* thallium vanadium oxide (Tl2V5O13) (space group I4mm): r²SCAN+U mean atoms-in-molecules (AIM) charge on Tl 0.89 e, mean atoms-in-molecules (AIM) charge on V 2.26 e, mean atoms-in-molecules (AIM) charge on O -1.01 e